Calculated properties

crystal  space group  functional  remark  ΔE_mix vs. C2/c SrGa₄S₇ and C2/c SrAl₄S₇ [meV per atom]
Sr₂Al₇GaS₁₄  P1, no. 1  CAM-B3LYP  doubtful: it includes the strain energy of another functional's geometry  -0.315